Simulation summary

CuAuCo [P3m1] | PBEsol | unit cell volume (Z = 1): 39.90 Å³ | volume per atom: 13.30 Å³
Mn2AsSe [I41/amd] | r2SCAN | unit cell volume (16 atoms): 304.3 Å³
GaMn8Ti7 [Pm-3m] | PBEsol | unit cell volume (16 atoms): 204.6 Å³
Sc6AsP2Sb3 [C2/m] | PBEsol | cell volume: 512.2 Å³ | number of atoms in the cell: 24